Calculated properties

Q: What does vdW-DF-C09 give for Ti₂VPtN in P4/mmm?
A: The volume of the unit cell (5 atoms) is 64.26 Å³ and the volume per atom is 12.85 Å³.

Task: estimate the r2SCAN+rVV10 result for MoO3 in P21/c.
Answer: unit cell volume 206.6 Å³ and number of atoms in the cell 16

Q: What does DFT (PBEsol) give for LiAgCo2O4 in C2/m?
A: The cell volume V is 149.5 Å³ and the number of formula units Z is 2.

Q: What does r2SCAN meta-GGA give for ScZr₂N₃ in P3̄m1?
A: The unit cell volume is 70.98 Å³ and the number of formula units Z is 1.